{"formula": "Sr2FePdO6", "sg": "R-3", "xc": "r²SCAN+U", "net moment [μB/formula unit]": 1.0}
{"formula": "CoNiBi₄O₈", "sg": "P4cc, tetragonal", "xc": "r²SCAN+U", "total spin moment [μB/formula unit]": 0.00}
{"formula": "Na2Ba3C6S4", "sg": "R-3m", "xc": "r²SCAN+rVV10", "net magnetic moment [μB/formula unit]": 0.00}
{"formula": "BiPt₄Pd₄", "sg": "I4/mmm, tetragonal", "xc": "r²SCAN+rVV10", "magnetic moment per formula unit [μB]": 0.00}